As measured, SnO2 (P42/mnm) has a band gap of 3.5 eV (n-type electrode). SnO2 (P21/c) was studied in DD-r²SCANH, where its computed smallest direct gap equals 3.686 eV.